DFT results

1. WMo2O6 in P42/mnm: r2SCAN+U free path beyond which half of the heat is carried at 300 K by the Boltzmann equation in r2SCAN+U 119.0 nm, share of the heat-carrying phonons' scattering that is by four-phonon collisions at 300 K by the Boltzmann equation in r2SCAN+U 3.0 %